| formula | space group | theory | remark | result |
|---|---|---|---|---|
| MnNiAs | P-62m | DFT-r2SCAN | - | upper limit of the phonon spectrum 282 cm⁻¹; average phonon frequency 166 cm⁻¹; Debye characteristic temperature from the first moment of the phonon spectrum 319 K; width of the widest forbidden frequency range between phonon bands 0 cm⁻¹; vibrational energy at 0 K 30.9 meV/atom; specific heat at constant volume at 298 K 0.374 J g⁻¹ K⁻¹ |
| β-Li2SO4 | P21/c | DFT-r2SCAN | - | upper limit of the phonon spectrum 1227 cm⁻¹; highest LO phonon frequency at Γ 1227 cm⁻¹; average phonon frequency 507 cm⁻¹; Debye characteristic temperature from the first moment of the phonon spectrum 973 K; width of the widest forbidden frequency range between phonon bands 330 cm⁻¹; vibrational energy at 0 K 94.3 meV/atom |
| Ba3FeIr2O9 | P63/mmc | r²SCAN+U | may be too low, without LO-TO splitting | upper limit of the phonon spectrum 719 cm⁻¹ |
| Au2TeS | Cm | r²SCAN+rVV10 | may be too low, without LO-TO splitting | upper limit of the phonon spectrum 321 cm⁻¹ |
| AgCO2 | P21/c | DFT-r2SCAN | - | upper limit of the phonon spectrum 1664 cm⁻¹; highest LO phonon frequency at Γ 1664 cm⁻¹; average phonon frequency 507 cm⁻¹; Debye characteristic temperature from the first moment of the phonon spectrum 972 K; width of the widest forbidden frequency range between phonon bands 422 cm⁻¹; vibrational energy at 0 K 94.3 meV/atom |
| spinel Cu2GeO4 | - | DFT-r2SCAN | - | upper limit of the phonon spectrum 784 cm⁻¹; average phonon frequency 368 cm⁻¹; Debye characteristic temperature from the first moment of the phonon spectrum 705 K; width of the widest forbidden frequency range between phonon bands 103 cm⁻¹; vibrational energy at 0 K 68.4 meV/atom; specific heat at constant volume at 298 K 0.499 J g⁻¹ K⁻¹ |